First-principles data

formula, symmetry, case, functional, remark, result
"Pnnm FeAs₂(010)/Fd3̄m Si(110) junction, coincidence cell 2", -, -, r2SCAN+rVV10, -, interface separation energy 2.42 J m⁻²; closest atomic contact across the interface 2.36 Å; interface dipole potential -0.253 eV
HfZnBa₂S₅, Cmc2₁, at 300 kelvin, r2SCAN+rVV10, -, frequency at 50% cumulative lattice thermal conductivity 37 cm^-1; frequency at 90% cumulative lattice thermal conductivity 98 cm^-1
C24H26Cl2CoN4O16, P-1, -, r2SCAN+rVV10, -, paramagnetic Curie–Weiss temperature 1.3 K
antiperovskite AlGd₃C, -, -, r²SCAN, -, bulk modulus B 75 GPa
YLuGd₂Si₂O₁₀, P1̄, -, HSE06, -, computed E_gap 6.4 eV
BeHg₃S₄, Amm2, -, SOGGA11, -, bulk modulus B 43 GPa
P-3m1 BaMg2Sb2(10-11) on Pbcn AlTaO4(010), -, -, r2SCAN+rVV10 with HSE06 band edges, -, valence-band offset (BaMg₂Sb₂ minus AlTaO₄) 3.76 eV; conduction-band offset (BaMg₂Sb₂ minus AlTaO₄) -0.06 eV
In2Al5Sb7, R3m, -, PBEsol, -, cell volume per atom 31 Å³/atom
Ga₄PtRh, I4₁/amd, -, r²SCAN, -, D(EF) with spin-orbit interaction 0.40 per eV per atom
Co₂SrGeP, Fmm2, Fmm2 site ordering, LDA, -, D(E) averaged from about 0.4 eV below to about 0.4 eV above EF 0.759 states/eV per atom
SnCuZnSiAs₄, I4̄, -, HSE06, -, computed E_gap 0.0 eV
BiLi₂NaBr₆, R3̄, "ε_biax = +2.25% in the (0001) plane, all other strains zero", r²SCAN, -, mean nearest-neighbor separation 2.776 Å; shortest center-to-vertex distance in the Na coordination polyhedron 3.011 Å; maximum distance from Na to its first-shell neighbors 3.011 Å
Zn₂PAt, I4̄2d, -, r2SCAN+rVV10 shifted to the HSE06 gap, -, RI at 589 nm (polarization ⊥ c) 3.00; real part of the refractive index for E ∥ c at 589 nm 2.89
SnNiCo₂, P4/mmm, -, r²SCAN, doubtful: it relaxed to a cell whose proportions differ from the given one's by over 8%, total magnetic moment per atom 0.8 Bohr magnetons per atom
NaMgNpCl6, P-31c, -, r2SCAN+rVV10, -, formation energy from the elements -2.3 eV atom⁻¹
Mn₆ScGe₆, P6/mmm, "Sb atom occupying a Ge lattice site (Sb_Ge) (site 3 of 3), 1 of 18 replaced", PET-OMat-S (machine-learned potential), -, substitutional energy 0.3 eV